Computed values

LiSc2Nb6O11 [P-3m1, No. 164]
functional: r2SCAN
unit cell volume: 240.4 Å³
number of formula units Z: 1

K2Ni(PO4)(OH) [P21/m, No. 11]
functional: r2SCAN
unit cell volume (20 atoms): 268.8 Å³
volume per atom: 13.44 Å³

CuAl2Se3I [P1, No. 1]
functional: HSE06
unit cell volume (7 atoms): 182.6 Å³

Nb3N5 [Cmcm]
functional: r²SCANh
unit cell volume: 408.0 Å³
number of atoms in the cell: 32
volume per atom: 12.75 Å³

CoZn6 [Fm-3m]
functional: r2SCAN
unit cell volume: 396.8 Å³
number of atoms in the cell: 28

Cr3Co7Ga6 [P-4m2, No. 115]
functional: r2SCAN
unit cell volume (Z = 1): 189.6 Å³
volume per atom: 11.85 Å³

Mg2Zn2CdO5 [Imm2, No. 44]
functional: r2SCAN
unit cell volume: 252.2 Å³
number of formula units Z: 2

CoNi3Cu2 [P-3m1, No. 164]
functional: PBEsol
unit cell volume (12 atoms): 128.3 Å³

Co2TiGa [Fm-3m]
functional: vdW-DF-cx
unit cell volume: 191.7 Å³
number of formula units Z: 4

LaAgW2O8 [P-1]
functional: r2SCAN
unit cell volume (12 atoms): 165.7 Å³
volume per atom: 13.81 Å³

AuTaS3 [Cmcm, No. 63]
functional: r2SCAN
unit cell volume (Z = 4): 372.0 Å³

NaCu2Ag3Cl6 [C2, No. 5]
functional: r2SCAN
unit cell volume (24 atoms): 578.6 Å³

zinc-blende GaP [F-43m]
functional: PBEsol+D3(BJ)
unit cell volume (Z = 4): 156.5 Å³

ScS [P63/mmc]
functional: PBEsol
unit cell volume: 69.62 Å³
number of atoms in the cell: 4

Rh2TiSn [I4/mmm, No. 139]
functional: r²SCAN+rVV10
unit cell volume: 123.0 Å³
number of atoms in the cell: 8

Ca4SnSiO4 [Pmn21]
functional: r2SCAN
unit cell volume: 368.0 Å³
number of formula units Z: 2

MgTiF6 [R-3, No. 148]
functional: r2SCAN
remark: doubtful: two programs disagree under PBEsol
unit cell volume (hexagonal axes): 317.1 Å³
number of atoms in the cell: 24

Cu8GaSi2 [Immm, No. 71]
functional: r2SCAN
unit cell volume: 270.3 Å³
number of formula units Z: 2

TaCo [P21/m, No. 11]
functional: MACE-MPA-0 (machine-learned potential)
unit cell volume (Z = 2): 56.96 Å³
volume per atom: 14.24 Å³

In4As3Sb [P-4m2, No. 115]
functional: PBEsol
unit cell volume: 236.5 Å³
number of formula units Z: 1

La2MgScNi4Ga4 [C2/m, No. 12]
functional: HSE12s
unit cell volume: 442.7 Å³
number of atoms in the cell: 24

KBr3 [R-3m]
functional: r²SCAN+rVV10
unit cell volume (hexagonal axes): 380.0 Å³
number of atoms in the cell: 12

ZnHgSSe [P3m1, No. 156]
functional: HSE06
unit cell volume (4 atoms): 98.16 Å³

Cd3S2Se [Immm, No. 71]
functional: LDA
unit cell volume: 240.7 Å³
number of formula units Z: 2

CSi7 [P-43m, No. 215]
functional: GFN1-xTB (tight binding)
unit cell volume: 151.1 Å³
number of formula units Z: 1

spinel Yb2MgS4
functional: r²SCAN+rVV10
unit cell volume: 1319 Å³
number of atoms in the cell: 56

Ca2AuP [P21/m]
functional: HSE06
unit cell volume: 190.4 Å³
number of atoms in the cell: 8

Zn2SeTe [R3m]
functional: r2SCAN
unit cell volume (hexagonal axes): 307.3 Å³
number of formula units Z: 3
volume per atom: 25.61 Å³

ScAlN2 [P4/mmm, No. 123]
functional: PBE+D2
unit cell volume: 40.42 Å³
number of atoms in the cell: 4

LaPdGeN [P4/nmm, No. 129]
functional: PBEsol
unit cell volume: 136.9 Å³
number of atoms in the cell: 8
volume per atom: 17.11 Å³

Ge3Si3N8 [Pm, No. 6]
functional: PET-OMat-S (machine-learned potential)
unit cell volume: 162.7 Å³
number of formula units Z: 1

2H-WSe2 [P63/mmc]
functional: LDA
unit cell volume (6 atoms): 117.0 Å³
volume per atom: 19.49 Å³